DFT results

[DD-RSH-CAM] C-type O3Sc2, Cr(i) (remark: further charges may be stable): mean phonon energy of the q → q + 1 hole-capture transition with q = +2 = 71 meV